{"compound": "trigonal BaSn(BO₃)₂", "space_group": "P312", "method": "r²SCAN", "magnetic moment [μB per formula unit]": 0.00}
{"compound": "MnTaMoIr", "space_group": "F-43m", "method": "DFT-LDA", "remark": "another spin order may be lower", "magnetic moment [μB/formula unit]": 2.93}